Computed values

According to r2SCAN+D3(BJ), an ultrathin sheet of Hf3Zr2S2Se8 in #8 (2-layer) has an average distance from each atom to its closest neighbor of 2.621 angstrom, a vertical height h between the lowest and highest atoms of 9.412 angstrom and an average layer spacing d_avg of 6.179 angstrom.